Computed values

r2SCAN predicts that SrLa2Ru intermetallic (R-3m) has an atomisation energy per atom of 4.15 eV per atom and a D_calc of 5.02 g/cm^3.
r2SCAN gives Cs2GeW3O12 (C2) a calculated E_g^dir of 3.21 eV and a calculated band gap including spin-orbit coupling of 3.12 eV.